Calculated properties

ThPtAl (space group P-62m, no. 189); PET-OMat-S (machine-learned potential); E_form: -1.08 eV/atom
Y2Ir3CuP4 (space group P-4m2, no. 115); r2SCAN; E_form: -1.00 eV/atom